Task: estimate the r²SCAN+SOC result for n-type conduction in Mg3Nb2O8 (C2/m).
Answer: maximum S²σ/τ at room temperature 11 ×10¹⁰ W/(m K² s), maximum S²σ/τ at 600 K 15 ×10¹⁰ W/(m K² s) and maximum S²σ/τ at 900 K 16 ×10¹⁰ W/(m K² s)